DFT results

When Ca<sub>2</sub>CuIrO<sub>6</sub> (space group C2/m) is calculated with r²SCAN+U, the total magnetic moment per formula unit is 0.00 μB. We ran HSE06 on Lu<sub>2</sub>TiO<sub>5</sub> (space group Pnma) and found that its total magnetic moment per formula unit is 0.00 μB. When BaIrGeO<sub>6</sub> (space group P312) is calculated with PBEsol (remark: not the ground state), the total magnetic moment per formula unit is 1.69 μB. When SrHf<sub>2</sub>H<sub>6</sub> (space group P4/nmm) is calculated with r2SCAN, the total magnetic moment per formula unit is 0.35 μB. When Na<sub>2</sub>CaMg(PO<sub>4</sub>)<sub>2</sub> (space group P2<sub>1</sub>/c) is calculated with r2SCAN, the total magnetic moment per formula unit is 0.00 μB. We ran r2SCAN on LiBe<sub>4</sub>N<sub>3</sub> (space group R-3m) and found that its total magnetic moment per formula unit is 0.00 μB. We ran r2SCAN on PrGeBO5 (space group P31) (remark: 4f moments left out) and found that its total magnetic moment per formula unit is 0.00 μB. We ran BEEF-vdW on Li<sub>2</sub>PbMnCl<sub>6</sub> (space group R-3) (remark: another spin order may be lower) and found that its total magnetic moment per formula unit is 5.0 μB.